Calculated properties

At the r2SCAN level, RbCu2CrS4 in Ama2 shows a calculated E_CBM − E_VBM in the gapped spin channel of 1.71 eV.